First-principles data

Formula; Space group; Case; Functional; Remark; Result
orthorhombic YIn2N3; No. 58; -; r²SCAN; -; net magnetization 0.00 Bohr magnetons per atom
cubic BaSrHgSn; No. 216; -; r2SCAN shifted to the HSE06 gap; -; "long-wavelength refractive index 6.09; electronic dielectric constant 37.1; refractive index at 589 nm 2.61; direct optical absorption onset E_onset at 1 μm⁻¹ 0.70 eV; calculated E_onset − E_g 0.31 eV; direct optical absorption onset E_onset at 10 μm⁻¹ 0.78 eV"
triclinic InBiTa2O8; No. 2; -1.6% biaxial strain in the (001) plane; r²SCAN; -; cell volume per atom 12.5 Å³ per atom
monoclinic La2Ru2Ga2C; No. 12; -; r²SCAN; metallic, and in good metals electrons carry most of the heat; "κ_e (Wiedemann–Franz, 300 K) 13 W m⁻¹ K⁻¹; K/G 2.02; longitudinal sound velocity v_L 4.18 km s⁻¹; speed of sound (transverse waves) 2.28 km s⁻¹; mean sound speed 2.55 km s⁻¹; Debye temperature (Θ_D) 279 K; κ_ph,min 0.66 W m⁻¹ K⁻¹"
tetragonal Ca2CoNi3Ge4; No. 115; -; r²SCAN; metallic, and in good metals electrons carry most of the heat; "K/G 2.12; longitudinal sound velocity v_L 5.20 km s⁻¹; speed of sound (transverse waves) 2.80 km s⁻¹; mean sound speed 3.12 km s⁻¹; Debye temperature (Θ_D) 368 K; κ_ph,min 0.94 W m⁻¹ K⁻¹"
orthorhombic BaYb2NiO5; No. 71; -; r2SCAN+U shifted to the HSE06 gap; -; "direct optical absorption onset E_onset at 1 μm⁻¹ 3.62 eV; calculated E_onset − E_g 0.04 eV; direct optical absorption onset E_onset at 10 μm⁻¹ 3.67 eV; 589 nm absorption coefficient due to k-conserving transitions 0.00 per μm; ideal solar cell efficiency for a 0.5 μm thick absorber with direct absorption only 0.8 %"
tetragonal Li6SnGe; No. 123; -; phonons alone in r2SCAN, at 300 K; -; electron mean free path λ at 300 K (r2SCAN) 8.4 nm
orthorhombic CaAu5In2; No. 71; -; r²SCAN; -; "main component V_zz of the EFG tensor at Ca 2.73 ×10²¹ V/m²; asymmetry parameter of the electric field gradient at Ca 0.15; absolute value of eQV_zz/h at the calcium nucleus 2.69 MHz; highest NQR transition frequency for Ca 0.576 MHz; asymmetry parameter of the electric field gradient at In 1"
trigonal La13Gd3O23; No. 156; (01-12) facet; r²SCAN; -; surface energy 0.83 J/m^2
tetragonal Mg3RhCu2; No. 123; -; r²SCAN; -; "unscreened Drude ħω_p 6.54 eV; minimum unscreened ħω_p over polarizations 6.33 eV; first (lowest) plasmon energy 14.28 eV; LSPR quality factor −ε′/ε″ (λ = 633 nm) 1.4; opaque-surface solar absorptance α_sol 24 %; daylight transmittance of a 10 nm film 34 %"
Hg2P2O7·2H2O; P-1; Ag on Hg's site, site 2i at 0.19 0.23 0.02; HSE06; -; "charge-state transition level (0/1+) referenced to the VBM 0.19 eV; charge-state transition level (0/1+) under the CBM 3.58 eV; charge-state transition level (1-/0) referenced to the VBM 1.69 eV; charge-state transition level (1-/0) under the CBM 2.09 eV"
Mg3B2N4; Ccce; -; r²SCAN; -; "crystal density 1.93 g/cm3; energy relative to the most stable decomposition products 44 meV per atom; cohesive energy 5.16 eV atom⁻¹"
tetragonal CdMnSnO4; No. 91; temperature: 300, grain: 50; Boltzmann equation in PET-OMat, on a structure that the potential relaxed and DFT didn't; -; "coherence fraction κ_C/κ_L at 300 K (MLIP, BTE) 5.96 %; four-phonon scattering fraction for heat-carrying phonons at 300 K (BTE, MLIP) 4.6 %; phonon mean-free-path at a normalised accumulated thermal conductivity of 0.5 at 300 K (Peierls–Boltzmann equation, ML interatomic potential) 128.1 nm; MLIP lattice thermal conductivity in the a direction at 300 K from the phonon BTE 6.33 W m⁻¹ K⁻¹; κ_lat along the b axis at 300 K from the phonon Boltzmann equation with a machine-learned potential 6.33 W m⁻¹ K⁻¹; κ_L along c at 300 K (MLIP-BTE) 8.03 W m⁻¹ K⁻¹"
rhombohedral LiTlSn2Br6; No. 146; -; r2SCAN+rVV10; -; ΔE(VB1–VB2) 1.32 eV
Ge2SeTe; -; sheet; HSE06; -; calculated minimum direct band gap 1.327 eV
film of hexagonal GaS(0001) on tetragonal CuGaS2(101); -; -; r2SCAN+rVV10; -; "interface separation energy 0.193 J/m^2; shortest film–substrate distance 2.31 Å; dipole-induced potential shift at the interface -0.724 eV"
rhombohedral LaSc2N; No. 166; -; MACE-MPA-0 (machine-learned potential); -; lowest q = 0 optical phonon frequency ν_opt (minus sign if imaginary) 45.14 cm^-1
orthorhombic WTa3C4; No. 38; -; TM; -; E_form 0.10 eV atom⁻¹
Rh2HfGa; P4/mmm; -; r²SCAN; -; absorptive part ε_2 of the interband dielectric function averaged from 800 to 2500 nm 18
YPt2In2; P4/nmm; -; r²SCAN; -; "main component V_zz of the EFG tensor at Y 8.20 ×10²¹ V/m²; asymmetry parameter of the electric field gradient at Y 0.00"
hexagonal Mn3Sn; No. 194; -; r²SCAN; -; average linear TEC at T = 1000 K 17.2 ppm/°C
cubic Li3NbO4; No. 217; (110) facet, Li2O2-terminated, with Li2Nb beneath; r²SCAN; -; "displacement of surface lithium atoms away from the middle of the slab -0.23 Å; displacement of surface oxygen atoms away from the middle of the slab -0.04 Å"
Na3Bi3US8; R-3m; -; r2SCAN+rVV10; -; "bismuth 6s occupation number per atom 2.0; band center ε_6s − E_VBM of occupied Bi states -10.62 eV; bismuth 6p occupation number per atom 2.1; uranium 6d occupation number per atom 2.4; uranium 5f occupation number per atom 2.9; band center ε_5f − E_VBM of occupied U states -0.74 eV"
tetragonal Cs4TlI4Cl; No. 79; -0.8% uniaxial strain along [100]; PBEsol; -; "energy difference ΔE with respect to the unstrained lattice 0.166 meV per atom; tension-positive uniaxial stress -0.131 GPa"